Te<sub>0.392</sub>As<sub>0.39</sub>Ge<sub>0.17</sub>Se<sub>0.048</sub> glass
functional: r²SCAN+D3
remark: a learned potential made the glass
E<sub>form</sub>: 0.081 eV per atom

intermetallic YbNi<sub>2</sub>Zn<sub>3</sub> in P6/mmm
functional: r2SCAN
hyperbolic window width: 0.00 eV
interband ε<sub>2</sub> averaged over 800–2500 nm: 41

iridium oxide IrO<sub>3</sub> in P6<sub>3</sub>22
functional: r2SCAN
volume-normalized absorption cross section of a small nanosphere in water (400–700 nm): 26 μm²/μm³
volume-normalized absorption cross section of a small nanosphere in water (700–1350 nm): 6.9 μm²/μm³

triclinic (NH<sub>4</sub>)<sub>2</sub>Mo<sub>4</sub>O<sub>13</sub>
functional: r²SCAN+rVV10
oxygen 2p occupation number per atom: 4.7
centre of gravity of the occupied O 2p states with respect to the top of the valence band: -1.99 eV

ZnGa<sub>2</sub>SiS<sub>6</sub> in C2, NM calculation
functional: r²SCAN+rVV10
E<sub>form</sub>: -0.84 eV per atom

magnesium zinc antimonide MgZn<sub>2</sub>Sb<sub>3</sub> in P2<sub>1</sub>/c, temperature: 600, bands: hse06, carriers: holes, doping: 19
functional: strained cells' levels (r²SCAN, without spin-orbit coupling)
deformation potential constant for holes: 1.7 eV

ceria (CeO2) in Fm-3m, F on O's site
functional: r²SCAN with HSE06 band edges
remark: further charges may be stable
number of unpaired electrons in the +1 charge state: 0.00
number of unpaired electrons in the 0 charge state: 1

intermetallic La<sub>5</sub>SnBi<sub>4</sub> in I4/m
functional: r²SCAN+rVV10
N(E<sub>F</sub>) with SOC: 0.40 per eV per atom